DFT results

| Formula | Symmetry | Case | Functional | Remark | Result |
|---|---|---|---|---|---|
| Pd8SiS | P-4 | - | DFT-r2SCAN | - | principal plasma energy ratio ħω_p,mid/ħω_p,max 1; fraction of incident solar radiation absorbed by a flat surface 39 %; light transmittance τ_v of a layer of thickness 10 nm under daylight illumination 29 %; plasmonic quality factor −ε_1/ε_2 at 633 nm 0.36; reflectance at 633 nm 60 %; absolute reflectance anisotropy between polarizations at 633 nm 2 points |
| LaPtCuAl5 | Imm2 | - | DFT-r2SCAN | - | Drude plasma energy ħΩ_p 4.43 eV; v_F,rms 6.62 ×10⁵ m/s; λ × ρ_0 17.4 ×10⁻¹⁶ Ω m²; smallest principal plasma frequency 4.09 eV; ω_p,max 4.83 eV; figure of merit ρλ along the optimal transport axis 14.8 ×10⁻¹⁶ Ω m² |
| Cd2SSe | Pmm2 | neutral Cd vacancy (V_Cd) (site 2 of 6), 32-atom cell, from the pure elements | DFT-PBEsol | - | E_f 3.8 eV |
| 3R-molybdenum diselenide | R3m | conduction electrons | PBEsol on HSE06 bands+SOC | The mobility isn't shown to be converged with the carriers' mesh of wavevectors; The power factor isn't converged with the carriers' mesh of wavevectors | a-axis conductivity mass at room temperature 0.67 m₀; inertial (conductivity) effective mass parallel to c at room temperature 0.56 m₀ |
| chromium monosilicide (CrSi) | P21/c | -3% uniaxial strain along [100] | rSCAN | - | average DOS within approximately ±0.2 eV of the Fermi level 0.574 states/eV per atom |
| β-iron tetraphosphide | - | at 300 K | DFT-r2SCAN | - | 50% thermal conductivity accumulation frequency at 100 nm grain size 165 1/cm; 90% thermal conductivity accumulation frequency at 100 nm grain size 281 1/cm |
| LaSnOTe2 | P4/nmm | - | r2SCAN+rVV10 | - | interband ε_2 averaged over 800–2500 nm 3.5 |
| Ba5Au3 | C2/m | - | DFT-r2SCAN | - | average Bader volume per Ba atom 34.9 Å^3; average Bader volume per Au atom 46.4 Å^3 |
| CaPd2P2 | P2/m | Ta dopant on a Ca site (Ta_Ca), 1 in 6 | DFT-PBEsol | - | average DOS within approximately ±0.4 eV of the Fermi level 0.402 states/eV per atom |
| BiAlF6 | R-3 | - | DFT-PBEsol | - | minimum optical phonon frequency ω_min at the Γ point (imaginary modes negative) 101.6 1/cm; average high-frequency dielectric constant 2.453; directionally averaged long-wavelength refractive index 1.566; birefringence Δn (n_e − n_o) 0.007 |
| K6GaP5 | Pmmn | - | r2SCAN+rVV10 | - | energy separation ΔE to the next valence band 0.00 eV |
| IrPt7 | Fm-3m | - | DFT-r2SCAN | - | Drude plasma energy ħΩ_p 7.01 eV; v_F,rms 4.02 ×10⁵ m/s; λ × ρ_0 4.53 ×10⁻¹⁶ Ω m² |
| MnAl2Te4 | Fd-3m | - | r2SCAN+rVV10 | - | ΔE_hull 61 meV atom⁻¹; cohesive energy 3.48 eV atom⁻¹; ρ 5.26 g/cm3; E_form (SOC) -0.479 eV atom⁻¹ |
| La2AuGa | P21/m | - | DFT-r2SCAN | - | Drude plasma energy ħΩ_p 2.37 eV; v_F,rms 2.90 ×10⁵ m/s; λ × ρ_0 28.1 ×10⁻¹⁶ Ω m²; smallest principal plasma frequency 2.10 eV; ω_p,max 2.80 eV; figure of merit ρλ along the optimal transport axis 21.2 ×10⁻¹⁶ Ω m² |
| delafossite SmCuO2 | - | - | DFT-r2SCAN | - | phonon contribution to the Helmholtz free energy (T = 50 K) 52 meV atom⁻¹; phonon contribution to the Helmholtz free energy (T = 100 K) 49 meV atom⁻¹; phonon contribution to the Helmholtz free energy (T = 200 K) 34 meV atom⁻¹; phonon contribution to the Helmholtz free energy (T = 298 K) 10 meV atom⁻¹; phonon contribution to the Helmholtz free energy (T = 600 K) -100 meV atom⁻¹; phonon contribution to the Helmholtz free energy (T = 1000 K) -304 meV atom⁻¹ |
| Ta9VO25 | I-4 | O vacancy (Vac_O), site 8g at 0.18 0.78 0.01 | r2SCAN with HSE06 band edges | further charges may be stable | PL FWHM (300 K, hole capture, initial charge +1) 0.75 eV |